First-principles data

We ran r²SCAN on ZnCaSrP2 in Cmc21 (T/K = 600) and found that its Λ_median of heat-carrying phonons is 17 nm, its thermal-conductivity-weighted median phonon group velocity is 2.8 km/s and its τ_median of heat-conducting phonons is 5.3 ps.
We ran PBEsol on KICl2(001) in C2/c (slab thickness = 17.3 Å) and found that its surface formation energy is 0.06 J m⁻².